With r2SCAN+rVV10 with HSE06 band edges, we obtain for antisite tellurium on the zinc sublattice in ordered Hg<sub>0.5</sub>Zn<sub>0.5</sub>Te [P-4m2, #115] (remark: further charges may be stable) a number of unpaired spins in charge state +2 of 0.00, a number of unpaired spins in charge state +1 of 1 and a number of unpaired spins in charge state 0 of 0.00.